Computed values

Q: What does r²SCAN give for Y₅In₂Si [Pbam, no. 55]?
A: The imaginary dielectric function ε2 (interband only) at 0.5 eV is 47, the imaginary dielectric function ε2 (interband only) at 0.75 eV is 41, the imaginary dielectric function ε2 (interband only) at 1 eV is 35, the imaginary dielectric function ε2 (interband only) at 1.25 eV is 30, the imaginary dielectric function ε2 (interband only) at 1.5 eV is 24 and the imaginary dielectric function ε2 (interband only) at 2 eV is 15.